First-principles data

formula & symmetry & functional & result \\
\hline
rhombohedral ZnGeSe2 & R-3m & LDA & cell volume V (hexagonal axes) 233.2 Å³; number of formula units Z 3 \\
FeSeO4 & Pnma & r2SCAN+U & cell volume V 311.0 Å³; number of formula units Z 4; volume per atom 12.96 Å³ \\